When HfReW (Imma, No. 74) is calculated with DFT (r2SCAN), the unit cell volume (Z = 4) is 211.7 Å³.
We ran DFT (r2SCAN) on BiRhSr (P2_1/c, No. 14) and found that its unit cell volume (12 atoms) is 332.2 Å³.
When TaNb3O8 (P2/m) is calculated with DFT (PBEsol), the volume of the conventional unit cell is 140.0 Å³ and the number of formula units Z is 1.
We ran PET-MAD-S 1.6 (machine-learned potential) on Mo3Nb4Ta (P4/mmm, No. 123) and found that its unit cell volume is 137.5 Å³, its number of atoms in the cell is 8 and its volume per atom is 17.19 Å³.
We ran revPBE on Au (I4/mmm) (remark: doubtful: it relaxed to a cell whose proportions differ from the given one's by over 8%) and found that its cell volume V (2 atoms) is 37.16 Å³.
We ran DFT (PBEsol) on FSeY (P4/nmm, No. 129) and found that its volume of the conventional unit cell is 103.0 Å³ and its number of formula units Z is 2.
When AgPdSnZr (F-43m, No. 216) is calculated with HISS, the unit cell volume (Z = 4) is 295.7 Å³ and the volume per atom is 18.48 Å³.
We ran DFT (r2SCAN) on BiGa2O5 (C2/c, No. 15) and found that its volume of the unit cell (Z = 4) is 381.5 Å³ and its volume per atom is 11.92 Å³.
When Rh3Tc (R-3m, No. 166) is calculated with DFT (r2SCAN), the unit-cell volume (hexagonal axes) is 331.7 Å³ and the number of formula units Z is 6.
When L10 HgPt is calculated with AM05, the volume of the unit cell (Z = 1) is 34.18 Å³ and the volume per atom is 17.09 Å³.
When BaLa2O5Zn (I4/mcm, No. 140) is calculated with r²SCAN+D3, the cell volume V (Z = 4) is 546.1 Å³.
When epsilon-NTa (P-62m, No. 189) is calculated with HSEsol, the cell volume is 66.42 Å³ and the number of formula units Z is 3.
When SrAg4Cd2 (P42/mnm) is calculated with DFT (r2SCAN), the volume of the conventional unit cell (14 atoms) is 299.5 Å³.
We ran DFT (r2SCAN) on C5Co2GaTi5 (P4/mmm, No. 123) and found that its volume of the unit cell (13 atoms) is 138.3 Å³ and its volume per atom is 10.64 Å³.
When Br2CsIn (C2/c, No. 15) is calculated with PET-OMat-S (machine-learned potential) (remark: doubtful: it relaxed to a cell whose proportions differ from the given one's by over 8%), the volume of the unit cell (Z = 4) is 737.6 Å³ and the volume per atom is 46.10 Å³.
When MnP-type NiSi is calculated with DFT (PBE), the unit cell volume (Z = 4) is 98.08 Å³.